DFT results

r2SCAN0 predicts that high-pressure clinoenstatite (magnesium metasilicate) in #15 has a calculated E_gap of 8.1 eV. In experiments on MgSiO3 (enstatite, Pbca), the band gap is 8.8 eV (300 K, normal-incidence specular reflectance).
DFT (r2SCAN) predicts that Sr2RuTcO6 in P21/c has a current spin polarization along the optimal direction of 0.0 %, a largest altermagnetic band splitting of 0.00 eV, an average AM spin splitting of 0.000 eV and an energy gain of the most stable altermagnetic configuration over the lowest non-altermagnetic one of -21.1 meV per magnetic atom.
PET-MAD-S 1.6+D3(BJ) (machine-learned potential) gives InGaN2 in #156 (-3% biaxial strain parallel to (0001)) an average volume per atom of 13 A^3/atom.
DFT (r2SCAN) gives LaNi3Zn2 in #191 a formation energy from the elements of -0.3 eV atom⁻¹.
r2SCAN+U gives Cs2CdVF6 in #225 a ρ_calc of 5.39 g/cm^3 and a ΔE vs. competing phases of 46 meV atom⁻¹.
DFT (r2SCAN) predicts that AgIr2S4 in Fd-3m has a magnetization M of 0.0 μB per atom.
optB88-vdW predicts that VZrS2Te2 in #187 has an average volume per atom of 23 A^3/atom.
VASP (PBEsol) gives MoS2:Nb (20% WS2, [Nb] = 10^20.26 cm⁻³, growth temperature 1100 °C, anion share 0.9) (remark: an upper limit) a log10 of the compensating charge density in cm⁻³ of 12.
r2SCAN+D4 gives WMoAs2Te2 in #186 (spin-unpolarized) a formation energy from the elements of -0.2 eV atom⁻¹.
PBEsol+DMFT at 600 K with U = 6.4 eV and a fixed double counting predicts that FeAsSe in Pmn21 (u: 6.4, double counting: fixed, kelvin: 600) has a share of the density of states projected onto magnetic ions at the poorer gap edge in dynamical mean-field theory (0 if there is no gap or a wide band sets it) of 0.0 %.
r2SCAN+rVV10 predicts that CrSeS in #12 has an average volume per atom of 19 A^3/atom.
r2SCAN0 predicts that LiBF4 in Pmn21 has a calculated E_gap of 12.9 eV.
DFT (LDA) gives Sn2GeSi in #8 a density of states within about 0.2 eV of the Fermi energy of 0.371 states/eV per atom and a mean Fermi velocity ⟨vF⟩ of 9.314 10⁵ m/s.
hybrid DFT (HSE06) gives La3(B3O6)(BH4)2(BO3)(OH) in #6 (remark: without LO-TO splitting) a maximum zone-center phonon frequency (no LO-TO splitting) of 3817 1/cm.
DFT (r2SCAN) predicts that KCu2Te2 in #160 (spin-unpolarized) has a formation energy from the elements of -0.5 eV atom⁻¹.
DFT (r2SCAN) gives BaCoAl4Si2 in #123 a formation energy from the elements of -0.3 eV atom⁻¹.
hybrid DFT (HSE06) predicts that SnSi3 in #156 has a calculated E_gap of 0.6 eV.
DFT (r2SCAN) predicts that hcp Cd in P63/mmc (at 2 GPa) has a density of states within about 0.2 eV of the Fermi energy of 0.248 states/eV per atom.
hybrid DFT (HSE06) predicts that LiScGe2O6 in #31 has a calculated E_gap of 5.1 eV.
DFT (r2SCAN) gives Na3RuO4 in #12 a ρ_calc of 4.17 g/cm^3, a ΔE vs. competing phases of -67 meV atom⁻¹ and a cohesive energy of the solid of 4.21 eV atom⁻¹.
DFT (PBE) gives rock-salt hafnium monocarbide in #225 (+1.5% shear, axes [001] and [110]) a lowest Γ-point phonon frequency excluding acoustic modes (imaginary reported as negative) of 418.5 1/cm.
DFT (PBEsol) gives B3N2As in #119 (-0.8% biaxial strain parallel to (001)) a strain component in the direction normal to (001) of 0.396 %.
DFT (PBE) gives Sc10GaO9 in #166 an average volume per atom of 12 A^3/atom.
DFT (r2SCAN) predicts that BaMn2N2 in I-4m2 has a formation energy from the elements of -0.6 eV atom⁻¹.
DFT (PBEsol) gives gamma-CuTi-type ZrAg (P = 9 GPa) a basal-plane ρλ of 11.01 10⁻¹⁶ Ω m² and a ρ0λ along c of 14.67 10⁻¹⁶ Ω m².
HSE06@PBE predicts that indium(III) phosphide (P = 3 GPa) has a calculated minimum direct energy gap of 1.587 eV. Measurements on InP (cubic (-43m), F-43m) at ambient pressure find a band gap of 1.35 eV.
hybrid DFT (HSE06) predicts that indium germanate in #227 has a calculated smallest direct gap of 3.12 eV. Experiment gives In2Ge2O7 (C2/m) a band gap of 4.43 eV.
PET-OMat-S (machine-learned potential) gives GaAl2N3 in #139 (uniaxially strained by +2% along [100]) an average volume per atom of 9 A^3/atom.
PET-OMat-S+D3(BJ) (machine-learned potential) predicts that a 2D sheet of ZrSnS4 in #10 (number of layers: 4) has a cleavage energy of 0.4 J/m^2.
r2SCAN+U gives cobalt manganite in #8 a magnetization M of 0.7 μB per atom. Measurements on CoMn2O4 (spinel) find a saturation moment per atom of 0.014 μB (4 K).
DFT (r2SCAN) gives Pa2TiO6 in #15 a formation energy from the elements of -3.7 eV atom⁻¹.
DFT (PBE) gives La2Mg2Pd9Al6 in R-3m an average volume per atom of 18 A^3/atom.